Task: estimate the r2SCAN result for MgAu2Zn4 in P42/mnm.
Answer: optical reflectivity R at 450 nm 70 %, optical reflectivity R at 550 nm 66 %, optical reflectivity R at 633 nm 65 % and optical reflectivity R at 650 nm 66 %